Simulation summary

* cubic Ba2O6SbSr (Fm-3m): r2SCAN Fermi-level DOS projected onto Ba 5d orbitals (per eV per Ba atom) 0.064, Fermi-level DOS projected onto Sr 4d orbitals (per eV per Sr atom) 0.019, Fermi-level DOS projected onto Sb 5s orbitals (per eV per Sb atom) 0.00, Fermi-level DOS projected onto Sb 5p orbitals (per eV per Sb atom) 0.005, Fermi-level DOS projected onto O 2p orbitals (per eV per O atom) 0.89
* BaMn2Ru4O11 (C2/c): r²SCAN+U Fermi-level DOS projected onto Ba 5d orbitals (per eV per Ba atom) 0.023, Fermi-level DOS projected onto Mn 3d orbitals (per eV per Mn atom) 0.18, Fermi-level DOS projected onto Ru 4d orbitals (per eV per Ru atom) 0.85, Fermi-level DOS projected onto O 2p orbitals (per eV per O atom) 0.12
* orthorhombic CaMnN4Zr2 (Cmcm): r2SCAN Fermi-level DOS projected onto Ca 3d orbitals (per eV per Ca atom) 0.044, Fermi-level DOS projected onto Mn 3d orbitals (per eV per Mn atom) 0.35, Fermi-level DOS projected onto Zr 4d orbitals (per eV per Zr atom) 0.10, Fermi-level DOS projected onto N 2p orbitals (per eV per N atom) 0.083
* tetragonal F4In2Y (I4/mmm): r2SCAN Fermi-level DOS projected onto Y 4d orbitals (per eV per Y atom) 0.002, Fermi-level DOS projected onto In 5s orbitals (per eV per In atom) 0.074, Fermi-level DOS projected onto In 5p orbitals (per eV per In atom) 0.30, Fermi-level DOS projected onto F 2p orbitals (per eV per F atom) 0.005